Calculated properties

titanium manganese gallium silicide Ti6Mn9Ga2Si in P6_322, no. 182
functional: PBEsol
incompressibility: 213 GPa

anti-NiAs-type NbN, Ga_Nb, 1-in-24 replacement
functional: HSE06
remark: doubtful: it includes the strain energy of another functional's geometry
substitutional energy: 4.4 eV

CuAsS2 in Pnma, no. 62
functional: r2SCAN + SOC
remark: The undoped crystal's own electrons and holes change the coefficient by 10 μV/K or more up to 10¹⁹ per cm³ at 600 K and up to 10²⁰ at 900 K, and the second set's often at heavier doping and lower temperature too. Those values, of which some even have their sign reversed, hang on the gap, and on giving electrons and holes the same relaxation time. r2SCAN usually makes a gap too narrow
intrinsic carrier density at 300 K: 6.6e+15 per cm³
intrinsic carrier density at 600 K: 2e+18 per cm³
intrinsic carrier density at 900 K: 1.8e+19 per cm³

barium aluminum oxide Ba3AlO5 in I4/mcm, no. 140
functional: r2SCAN
magnetisation μ0M: 0.076 T
electron spin polarisation at εF: -100 %

hafnium nitride Hf2N in Pnnm, no. 58
functional: r2SCAN
single-crystal elastic constant C11: 314 GPa
single-crystal elastic constant C12: 173 GPa
single-crystal elastic constant C13: 78.6 GPa
single-crystal elastic constant C22: 301 GPa
single-crystal elastic constant C23: 135 GPa
single-crystal elastic constant C33: 411 GPa

Ca23HgSn4O32 in Cmmm, (001) surface
functional: r2SCAN
surface energy σ: 0.8 J m-2

copper zinc aluminum telluride CuZn2AlTe4 in I-42m, no. 121
functional: r2SCAN+rVV10
elastic shear modulus: 26 GPa
modulus of elasticity: 68 GPa

Ca3Ce2HfP6 in C2/m
functional: r2SCAN shifted to the HSE06 gap
RI at 589 nm (close to the ab-plane normal): 3.16
refractive index nb at 589 nm: 4.72
n(589 nm) at 5° from the a axis: 4.75

Rb3Ba2UTe6 in C2/m
functional: r2SCAN+rVV10 shifted to the HSE06 gap
zero-frequency electronic refractive index: 2.43
high-frequency dielectric constant ε∞: 5.89
real refractive index (589 nm): 2.53
optical birefringence (λ → ∞): 0.109
birefringence (λ = 589 nm): 0.278
photon energy hν at the 1 per micron onset of direct absorption: 1.47 eV

pyrochlore Hf2La2O7 in Fd-3m, no. 227, conduction-band electrons
functional: r2SCAN + SOC
peak relaxation-time-normalized power factor at 300 K: 23 ×10¹⁰ W/(m K² s)
peak relaxation-time-normalized power factor at 600 K: 28 ×10¹⁰ W/(m K² s)
peak relaxation-time-normalized power factor at 900 K: 27 ×10¹⁰ W/(m K² s)

Cr-Fe-Al compound CrFe4Al3 in P4/mmm, no. 123
functional: r2SCAN
single-crystal elastic constant C11: 182 GPa
single-crystal elastic constant C12: 125 GPa
single-crystal elastic constant C13: 105 GPa
single-crystal elastic constant C33: 225 GPa
single-crystal elastic constant C44: 128 GPa
single-crystal elastic constant C66: 110 GPa

rock-salt MgO, Al_Mg–Al_Mg pair
functional: r2SCAN
ΔE relative to the closest pair (lowest found, q = +2, d = 4.21 Å): 0.07 eV

sodium chromium tin sulfide Na2Cr2SnS6 in C2/m, no. 12
functional: r2SCAN
effective mass of electrons: 1.90 m_e

lithium silver platinum chloride Li2AgPtCl8 in P-1, no. 2
functional: r2SCAN
atomic volume: 24 A^3/atom

chalcopyrite ZnSiAs2
functional: the RPA on a reaction (on r2SCAN's orbitals)
RPA reaction energy for release of solid As: 0.55 eV per As atom

BeAg2SiTe4 in I-4, In substituting for Si, 1 in 4
functional: PBEsol
substitutional energy: -0.2 eV

ZrS2Cl2 in C2/m, no. 12
functional: r2SCAN+rVV10
energy above the ground-state hull: 0.0 meV/atom
atomisation energy per atom: 4.62 eV/atom
calculated density: 3.22 g/cm^3

BiN2F3 in P2_1/m, no. 11, hole carriers
functional: HSE06 + SOC
peak relaxation-time-normalized power factor at 300 K: 13 ×10¹⁰ W/(m K² s)
peak relaxation-time-normalized power factor at 600 K: 21 ×10¹⁰ W/(m K² s)
peak relaxation-time-normalized power factor at 900 K: 27 ×10¹⁰ W/(m K² s)

MgCu6Al2 in C2/c
functional: r2SCAN
ρλ product along the least favorable axis: 12.5 ×10⁻¹⁶ Ω m²

MnZr2TiS6 in R3
functional: r2SCAN
ratio of bulk to shear moduli (K/G): 2.25
longitudinal elastic wave velocity (vl): 5.77 km s⁻¹
sound velocity vT (shear mode): 3.05 km s⁻¹
vm: 3.41 km s⁻¹
θD: 372 K
amorphous limit of the lattice thermal conductivity: 0.89 W/m·K

calcium bismuth telluride Ca3BiTe in Cmce, no. 64, at a temperature of 600 K
functional: r2SCAN+rVV10
median mean free path of heat carriers: 14 nm
v_median of heat-carrying phonons: 2.1 km s⁻¹
median τph (heat carriers): 6.2 ps

C6H8Cu2Mo3N6O10 in P-1, no. 2
functional: r2SCAN+rVV10
electron effective mass mn* (density of states): 16 m_e
effective DOS Nc (T = 300 K): 1.6e+21 per cm³
E_CB2 − E_CB1: 0.05 eV
density of states effective mass of holes: 18 m_e
effective density of states in the valence band at 300 K: 1.9e+21 per cm³
E(VB) − E(VB−1): 0.00 eV

thallium erbium telluride TlErTe2 in R-3m, no. 166
functional: r2SCAN+rVV10
NN Er–Te separation: 3.06 Å
NN Tl–Te separation: 3.43 Å

B2S2O9 in C2, no. 5
functional: GW (G₀W₀@r2SCAN)
calculated Eg (direct): 11.22 eV
spectral weight of the quasiparticle peak at the VBM: 0.82
quasi-particle pole strength at the conduction band bottom: 0.86

cesium potassium magnesium selenide CsKMgSe2 in I-4m2, no. 119
functional: PBEsol
softest optical mode frequency at q = 0 (negative if unstable): 13.20 cm⁻¹
direction-averaged optical dielectric constant: 4.533
absorption edge at α = 10 μm⁻¹: 2.703 eV
reflectance (589 nm): 19.47 %
real refractive index (589 nm): 2.571
imaginary part of the refractive index at 589 nm: 0.137

CuSn2As3 in Cc, (010) surface, ending in As over CuSnAs
functional: r2SCAN+rVV10
mean of the two principal surface stresses (tension positive): 0.2 N/m

La-Mg-Sn compound LaMgSn6 in P4/mmm, no. 123
functional: r2SCAN
mean Bader atomic volume of lanthanum: 23.9 Å^3
mean Bader atomic volume of magnesium: 7.7 Å^3
mean Bader atomic volume of tin: 30.1 Å^3

silver tungsten oxide Ag2W2O7 in P-1, no. 2, at a temperature of 300 K
functional: r2SCAN
50% quantile of the κL-weighted phonon frequency distribution for a 100 nm grain size: 45 cm⁻¹
90% quantile of the κL-weighted phonon frequency distribution for a 100 nm grain size: 549 cm⁻¹

ScPt2Cu in P4/mmm
functional: WC
heat of formation: -0.9 eV/atom

Fe-Ni compound FeNi in C2/m, no. 12
functional: r2SCAN
orbital-resolved DOS at EF for Fe 3d (eV⁻¹ per Fe atom): 0.67
orbital-resolved DOS at EF for Ni 3d (eV⁻¹ per Ni atom): 0.58

Hf2SnC MAX phase in P63/mmc
functional: r2SCAN
electron-phonon resistivity at 300 K: 16 μΩ cm

strontium cobalt tungsten oxide Sr2CoWO6 in P2_1/c, no. 14, at a temperature of 300 K
functional: r2SCAN+U
phonon thermal conductivity: 3.4 W/m·K
isotope-pure lattice thermal conductivity (LTC): 3.4 W/m·K
lattice thermal conductivity of a polycrystal with 100 nm grains: 2.6 W/m·K
lattice thermal diffusivity: 1.3 mm²/s
constant-volume heat capacity: 2.66 MJ/(m³ K)
anharmonic linewidth/frequency (heat-capacity-weighted, %): 2.7